Tl(OH)2F [C2] by r²SCAN+rVV10 => net moment 0.00 μB per formula unit
Mn2(SO3)(OH)2 [Pnma] by r²SCAN+U => net moment 0.00 μB per formula unit
Mn4AlC2As [P-6m2] by HISS (remark: another spin order may be lower) => net moment 11.10 μB per formula unit
SrCoMoN3 [P-1] by r²SCAN+rVV10 => net moment 0.00 μB per formula unit
LiFe2F6 [P321] by r²SCAN+U => net moment 5.7 μB per formula unit
TlReCl6 [F-43m] by r2SCAN => net moment 2.0 μB per formula unit
Mn2GeI6 [P-31m] by r²SCAN+U+rVV10 => net moment 0.00 μB per formula unit
BiSbSe2S [Pnma] by r²SCAN+rVV10 => net moment 0.00 μB per formula unit
EuRhGa [P4/nmm] by LDA+U (remark: another spin order may be lower) => net moment 7.09 μB per formula unit
Fe4Sb2O9 [P321] by r²SCAN+U => net moment 0.00 μB per formula unit
FeInO3 [R32] by AM05 => net moment 0.00 μB per formula unit
CuAu2TaTe4 [P-42m] by r²SCAN+rVV10 => net moment 0.00 μB per formula unit
Gd3CuO6 [C2/m] by r2SCAN => net moment 0.00 μB per formula unit
Ag2CdSnS4 [I-4] by HSE06 => net moment 0.00 μB per formula unit
Co4Al3Fe [Im-3m] by PBE => net moment 5.00 μB per formula unit
TiWCo4 [F-43m] by PW91 => net moment 1.59 μB per formula unit
InGe2Te4 [R-3m] by rev-vdW-DF2 => net moment 0.00 μB per formula unit
K2Mn(SO4)2·2H2O [P-1] by r²SCAN+rVV10 (remark: in its own antiferromagnetic order) => net moment 0.00 μB per formula unit
Fe2PtNi4 [Imm2] by HISS (remark: another spin order may be lower) => net moment 9.96 μB per formula unit
Hf6Nb2C7 [Fm-3m] by r2SCAN => net moment 0.00 μB per formula unit
CeCu3Mn4O12 [Im-3] by r2SCAN => net moment 10.19 μB per formula unit
Tb2Mg7Ru [P4/mmm] by PBEsol (remark: 4f moments left out) => net moment 0.00 μB per formula unit
Hf2Ni2InSb [I-42d] by r2SCAN => net moment 0.00 μB per formula unit
Nb5Pd [Cmmm] by r2SCAN => net moment 0.00 μB per formula unit